monoclinic potassium dysprosium holmium selenide (K₂DyHoSe₄) in P2/m; r2SCAN+rVV10; volume of the conventional unit cell (Z = 1): 225.9 Å³
Ge4H9Br7 in P1; r2SCAN+D4; volume of the conventional unit cell: 458.8 Å³; number of formula units Z: 1
In2SeS in Amm2; r2SCAN+D3(BJ); volume of the conventional unit cell: 448.7 Å³; number of formula units Z: 4
monoclinic zirconium palladium cobalt silicide (ZrPd₂CoSi₄) in Pm; DFT-r2SCAN; volume of the conventional unit cell: 119.3 Å³; number of formula units Z: 1; volume per atom: 14.91 Å³
enargite-type Cu₃PS₄; PET-MAD-S 1.6+D3(BJ) (machine-learned potential); volume of the conventional unit cell: 269.5 Å³; number of formula units Z: 2
Cd4Se2STe in Pm; PET-OMat-S+D3(BJ) (machine-learned potential); volume of the conventional unit cell: 233.5 Å³; number of atoms in the cell: 8
hexagonal La₆PtGa₂ intermetallic in P-62m; DFT-r2SCAN; volume of the conventional unit cell: 266.5 Å³; number of atoms in the cell: 9
orthorhombic cesium lead antimonide (Cs₂PbSb₂) in Ibam; DFT (LDA); volume of the conventional unit cell (Z = 4): 902.0 Å³